orthorhombic Ti2Cr in Cmcm, orthorhombic ((001) plane strained biaxially by -0.5%) was studied in r2SCAN meta-GGA, where its longest Cr–X distance (X = first-shell neighbor) equals 2.454 Å and its (001) out-of-plane strain equals 0.486 %.